Simulation summary

We ran r2SCAN with HSE06 band edges on a V_S center in Cu2 Mg1 S2 Se2 Si1 (Fmm2) (in the growth that favours it most) and found that its ΔH_f (E_F = E_VBM + E_g/2) is 2.29 eV.
When a Ti_Si center in titanium orthosilicate (F4̄3m) (in the growth that favours it most) is calculated with r2SCAN with HSE06 band edges, the ΔH_f (E_F = E_VBM + E_g/2) is 0.46 eV.
We ran r2SCAN with HSE06 band edges on Ag vacancy in AgZn2GaSe4 (I-42m) (in the growth that favours it most) and found that its ΔH_f (E_F = E_VBM + E_g/2) is 0.18 eV.
We ran r2SCAN+rVV10 with HSE06 band edges on a V_Te center in Cd2 Hg1 Te3 (Cmc2₁) (site 4a at 0 0.17 0.37, in the growth that favours it most) and found that its ΔH_f (E_F = E_VBM + E_g/2) is 1.47 eV.